DFT results

YS in P4mm, No. 99 by r2SCAN+rVV10 → unit cell volume (Z = 15) 661.5 Å³, volume per atom 22.05 Å³
SnPbSeTe in P4/mmm by PET-MAD-S 1.6 (machine-learned potential) → unit cell volume (4 atoms) 125.7 Å³
HfZrSi2O8 in Cm by SevenNet-0 (machine-learned potential) → unit cell volume 298.6 Å³, number of formula units Z 2
NbSnS2 in P6_3/mmc, No. 194 by PBEsol → unit cell volume (Z = 2) 162.7 Å³